Calculated properties

* Sn3Ge3Si [Cm], As substituting for Sn (site 5 of 6), 1 in 18: PBEsol density of states within about 0.4 eV of the Fermi level 0.184 states/eV per atom
* ScTiCu4GaAl [P4/mmm], point defect Ge_Al, on 1 of 4 sublattice sites: HSE06 density of states within about 0.4 eV of the Fermi level 0.235 states/eV per atom
* ScHf2Co4Si4 [C2/m], point defect Ti_Hf, on 1 of 6 sublattice sites: r²SCAN+SOC density of states within about 0.4 eV of the Fermi level 0.593 states/eV per atom
* NiAs-type SnCu [P63/mmc], As substituting for Cu, 12.5% As: HSE06 density of states within about 0.4 eV of the Fermi level 0.322 states/eV per atom
* Cu4SnGeTe6 [Cm], ε_[010] = +1%, uniaxial: HSE06 density of states within about 0.4 eV of the Fermi level 0.074 states/eV per atom
* ScRuGa [P-62m], neutral Sc-on-Ru antisite, 27-atom cell: HSE06 density of states within about 0.4 eV of the Fermi level 0.392 states/eV per atom
* CoSi4 [I4/mmm]: N12 density of states within about 0.4 eV of the Fermi level 0.249 states/eV per atom
* V4GaGe [P4/mmm]: N12 density of states within about 0.4 eV of the Fermi level 0.799 states/eV per atom
* Ru6Cu2IrCo6 [Cm], ε_[001] = +1.6%, uniaxial: HISS (remark: not the ground state) density of states within about 0.4 eV of the Fermi level 0.420 states/eV per atom, spin polarisation near the Fermi level -28.02 %, largest spin moment on one atom 2.405 μB
* Cu2SnSeTe2 [Cmc21], fixed Cu2GeSeTe2 cell: LDA density of states within about 0.4 eV of the Fermi level 0.269 states/eV per atom
* BaZnSi [P63/mmc], point defect Ga_Si, Ga doping level: 12.5%: optB88-vdW density of states within about 0.4 eV of the Fermi level 0.479 states/eV per atom
* Sr6ZnAl [Fmmm]: EV93 density of states within about 0.4 eV of the Fermi level 0.979 states/eV per atom
* Pt10NiPd [P2/m]: r2SCAN density of states within about 0.4 eV of the Fermi level 0.978 states/eV per atom, spin polarisation near the Fermi level -4.75 %, largest spin moment on one atom 1.169 μB
* Ti3Ni4Ge4 [Immm], (001) plane strained biaxially by +0.5%: r2SCAN density of states within about 0.4 eV of the Fermi level 0.553 states/eV per atom, energy relative to the unstrained cell 0.572 meV/atom, mean in-plane stress, positive in tension 1.605 GPa
* BaRuIn3 [Pm-3m], point defect V_In^0, 40 atoms/cell: r²SCAN+SOC density of states within about 0.4 eV of the Fermi level 0.561 states/eV per atom
* CaSi3 [I4/mmm]: r²SCAN+D3(BJ)-ATM density of states within about 0.4 eV of the Fermi level 0.317 states/eV per atom
* CoPtSe4, Al substituting for Co in a sheet, 1 in 6: BLYP density of states within about 0.4 eV of the Fermi level 0.809 states/eV per atom
* CaMg2Au2 [I4/mmm]: r²SCAN+SOC density of states within about 0.4 eV of the Fermi level 0.406 states/eV per atom
* Ti5Mo2C7 [R-3m], V substituting for Ti (site 1 of 3), 6.67% V: r2SCAN density of states within about 0.4 eV of the Fermi level 0.264 states/eV per atom
* Ga2SbAs [P-6m2]: LDA density of states within about 0.4 eV of the Fermi level 0.437 states/eV per atom
* Hf3Zr2TaN6 [P3m1]: PBEsol density of states within about 0.4 eV of the Fermi level 0.278 states/eV per atom, shear modulus (Hill average) 172.9 GPa, Young's modulus (Hill average) 431.6 GPa, elastic constant C11 547.5 GPa, elastic constant C12 153.0 GPa, elastic constant C13 151.3 GPa
* La4RhIn [C2/c]: HSE06 density of states within about 0.4 eV of the Fermi level 0.781 states/eV per atom
* Sc2V2Ge2N [I4/mmm], point defect Vac_Sc^0, 35 atoms/cell: PBEsol density of states within about 0.4 eV of the Fermi level 0.737 states/eV per atom
* PtNi3Al4 [I4/mmm], neutral Al-on-Pt antisite, 32-atom cell: r²SCAN+SOC density of states within about 0.4 eV of the Fermi level 0.373 states/eV per atom